DFT results

When tetragonal FeRuRh2 in #123 is calculated with r2SCAN, the ħω_p (intraband, unscreened) is 5.14 eV, the lowest principal unscreened plasma frequency is 2.86 eV, the lowest-energy plasmon is 9.17 eV, the −ε1/ε2 at 633 nm is 0.58, the opaque-surface solar absorptance α_sol is 24 % and the T_vis of a 10 nm film is 8 %.